First-principles data

* C₁₁H₉N₃O₂S (No. 4): r2SCAN+rVV10 C 2p orbital occupancy per atom 2.7, mean energy of the filled carbon 2p states measured from the valence band edge -5.51 eV, H 1s orbital occupancy per atom 0.6, mean energy of the filled hydrogen 1s states measured from the valence band edge -6.90 eV, O 2p orbital occupancy per atom 4.3, mean energy of the filled oxygen 2p states measured from the valence band edge -4.87 eV
* Y2Ti4In3C3 (C2/c): r2SCAN meta-GGA Y 4d orbital occupancy per atom 2.1, Ti 3d orbital occupancy per atom 2.7, Ti 3d-band center vs. EF (occupied states) -2.14 eV, In 5s orbital occupancy per atom 1.0, In 5s-band center vs. EF (occupied states) -6.18 eV, In 5p orbital occupancy per atom 2.5
* Ca₃Ag₂Sn (No. 164): r2SCAN meta-GGA Ag 4d orbital occupancy per atom 9.9, Ag 4d-band center vs. EF (occupied states) -4.95 eV, Sn 5s orbital occupancy per atom 1.7, Sn 5s-band center vs. EF (occupied states) -7.22 eV, Sn 5p orbital occupancy per atom 4.2, Sn 5p-band center vs. EF (occupied states) -1.70 eV
* HfCoCuIn (No. 216): r2SCAN meta-GGA Hf 5d orbital occupancy per atom 3.3, Hf 5d-band center vs. EF (occupied states) -2.66 eV, Co 3d orbital occupancy per atom 7.8, Co 3d-band center vs. EF (occupied states) -2.40 eV, Cu 3d orbital occupancy per atom 9.7, Cu 3d-band center vs. EF (occupied states) -3.79 eV
* CaAg2Ga2 (I4/mmm): r2SCAN meta-GGA Ag 4d orbital occupancy per atom 9.7, Ag 4d-band center vs. EF (occupied states) -5.21 eV, Ga 4s orbital occupancy per atom 1.4, Ga 4s-band center vs. EF (occupied states) -6.56 eV, Ga 4p orbital occupancy per atom 2.7, Ga 4p-band center vs. EF (occupied states) -2.54 eV
* KCdCo₂Cl₈ (No. 2): r2SCAN+U+rVV10 K 3p orbital occupancy per atom 6.0, mean energy of the filled potassium 3p states measured from the valence band edge -12.07 eV, Cd 4d orbital occupancy per atom 10, mean energy of the filled cadmium 4d states measured from the valence band edge -6.99 eV, Co 3d orbital occupancy per atom 7.1, mean energy of the filled cobalt 3d states measured from the valence band edge -3.46 eV
* Gd₃Co₂Ge₄ (No. 12): r2SCAN meta-GGA Gd 5d orbital occupancy per atom 2.3, Gd 5d-band center vs. EF (occupied states) -2.62 eV, Gd 4f orbital occupancy per atom 7.0, Gd 4f-band center vs. EF (occupied states) -5.17 eV, Co 3d orbital occupancy per atom 7.9, Co 3d-band center vs. EF (occupied states) -2.09 eV
* Au₄GeBi (No. 216): r2SCAN meta-GGA Bi 6s orbital occupancy per atom 2.0, Bi 6s-band center vs. EF (occupied states) -10.80 eV, Bi 6p orbital occupancy per atom 3.1, Bi 6p-band center vs. EF (occupied states) -3.23 eV